Computed values

At the r2SCAN+rVV10 level, PdZnO3 (P-31c) shows a total spin moment per formula unit of 0.00 μB.
According to r²SCAN, Na2MnFeF6 (P4/mbm) has a total magnetic moment per formula unit of 0.00 μB.
According to r2SCAN+rVV10, Zr2Te3 (R-3) has a total magnetic moment of 0.00 μB/formula unit.
At the r2SCAN+SOC level, Li3PuO4 (I4/mmm) (remark: other calculations of this phase find no net moment) shows a magnetic moment per formula unit of 2.89 μB.
At the HSE level, Cu2FeMnTe4 (P-42m) (remark: another spin order may be lower) shows a magnetic moment per formula unit of 0.78 μB.
At the r2SCAN+rVV10 level, MgCa2Sb2 (Pnma) shows a magnetic moment of 0.00 μB per formula unit.
According to r2SCAN+rVV10, In4Ca3O9 (C2/m) has a net magnetic moment of 0.00 μB per formula unit.
At the GGA-PBEsol level, NbPbS2 (P-6m2) shows a net magnetic moment per formula unit of 0.00 μB.
According to r2SCAN+rVV10, ThCu2RbCl8 (P-1) has a magnetic moment of 0.00 μB per formula unit.
At the optB86b-vdW level, LaBa2P2 (P-3m1) shows a total spin moment of 0.00 μB per formula unit.
At the r2SCAN+U level, WScBa2O6 (R-3m) shows a total spin moment per formula unit of 0.00 μB.
At the r2SCAN+rVV10 level, NbSeF2 (Immm) shows a net moment per formula unit of 0.00 μB.
At the r2SCAN+rVV10 level, GaNd4Te3 (P2/c) (remark: 4f moments left out) shows a magnetic moment of 0.00 μB/formula unit.
At the r2SCAN+rVV10 level, Zn4HfS6 (P2/m) shows a net moment of 0.00 μB/formula unit.
According to r²SCAN, PtCo2Rb2S4 (Fmmm) has a net moment per formula unit of 0.00 μB.
At the r²SCAN level, Cd2HgSr (Cmcm) shows a total magnetic moment of 0.00 μB/formula unit.
At the r²SCAN level, ScAgCs2I6 (Fm-3m) shows a total magnetic moment of 0.00 μB/formula unit.
At the HSE level, CoRh (P4/mmm) shows a net magnetic moment of 3.13 μB/formula unit.
According to r²SCAN, mu-phase Fe6Ta7 (remark: other calculations of this phase find no net moment) has a total spin moment of 9.34 μB per formula unit.
At the r²SCAN level, Co3B (I4/mcm) shows a magnetic moment per formula unit of 4.4 μB.
At the revTPSS level, V2CAs (P63/mmc) shows a total spin moment of 0.00 μB per formula unit.
At the r2SCAN+U level, Cs3MnO4 (Imm2) (remark: the magnetic order is undecided) shows a magnetic moment of 2.0 μB/formula unit.
At the r²SCAN level, YMg3N3 (P63/mmc) shows a total spin moment per formula unit of 0.00 μB.
According to r²SCAN, GdV6Sn4 (R-3m) has a magnetic moment per formula unit of 6.22 μB.
According to GGA-PBEsol, Co9Mo (P-6m2) (remark: another spin order may be lower) has a total magnetic moment per formula unit of 13.26 μB.
According to r2SCAN+rVV10, AlCdMgBiTe2 (P63mc) has a magnetic moment of 0.00 μB per formula unit.
At the GGA-PBE level, elpasolite CrKRb2F6 shows a magnetic moment per formula unit of 3.0 μB.
At the optB86b-vdW level, Li2AgI3 (P-3m1) shows a magnetic moment of 0.00 μB/formula unit.
At the GGA-PBEsol level, IrAgRb2F6 (Fm-3m) shows a net magnetic moment of 0.00 μB/formula unit.
At the r²SCAN level, Ce5AcN6 (C2/m) shows a magnetic moment of 3.55 μB per formula unit.
According to r2SCAN+rVV10, Sn3As2Te (P-3m1) has a total magnetic moment of 0.00 μB per formula unit.
According to HSE, AuCsClF (C2/m) has a net magnetic moment per formula unit of 0.00 μB.